Simulation summary

PBE+D3(BJ) gives Hf₂Sn₂Se₃S₅ in Cm, monoclinic a mean interatomic distance between tin and its 6 nearest neighbouring atoms of 2.652 Å and a mean interatomic distance between hafnium and its 6 nearest neighbouring atoms of 2.593 Å.